ZrCrB in #129 by DFT (LDA) => conventional cell volume 73.40 Å³, number of atoms in the cell 6